DFT results

According to r2SCAN, Ti6NbCo5 [Immm] has a total magnetic moment per formula unit of 2.62 μ_B. At the r2SCAN level, hexagonal RuNaRbO4 [P-6c2] shows a total magnetic moment per formula unit of 0.00 μ_B. At the PBE level, TiFeH2 [Cmmm] shows a total magnetic moment per formula unit of 0.42 μ_B. According to PBE, RuCoSi2 [P21] (remark: other calculations of this phase find no net moment) has a total magnetic moment per formula unit of 0.86 μ_B. At the LDA level, hexagonal Ga2Pt3Ba [P6/mmm] shows a total magnetic moment per formula unit of 0.00 μ_B. At the r2SCAN level, Ca2OBr2 [Ibam] shows a total magnetic moment per formula unit of 0.00 μ_B. At the r2SCAN0 level, α-quartz SiO2 shows a total magnetic moment per formula unit of 0.00 μ_B. At the HSE06 level, orthorhombic ZrCu2SeS2 [Pmma] shows a total magnetic moment per formula unit of 0.00 μ_B. At the r2SCAN+rVV10 level, La4CoN [C2/m] shows a total magnetic moment per formula unit of 0.42 μ_B. At the PBEsol level, hexagonal AgCo [P-6m2] (remark: doubtful; another spin order may be lower) shows a total magnetic moment per formula unit of 1.71 μ_B. According to r2SCAN, orthorhombic CuAgIrCo [Pmm2] (remark: another spin order may be lower) has a total magnetic moment per formula unit of 2.66 μ_B. At the r2SCAN level, γ-NiZrH3 shows a total magnetic moment per formula unit of 0.00 μ_B. At the MS1 level, CrSiTe3 [R-3] shows a total magnetic moment per formula unit of 3.0 μ_B. At the HSE06+D3 level, geikielite (TiMgO3) shows a total magnetic moment per formula unit of 0.00 μ_B. At the r2SCAN+rVV10 level, tetragonal Zn4Pd6Rh4CsAs4 [P4/mmm] shows a total magnetic moment per formula unit of 0.00 μ_B. At the r2SCAN level, anti-rutile Ti2N shows a total magnetic moment per formula unit of 0.00 μ_B.